Computed values

Calculations on Cd4Se5Zn (space group R3m) with r²SCAN with the gap of HSE06, with independent particles yield a maximum principal index of refraction at λ = 1550 nm of 2.53.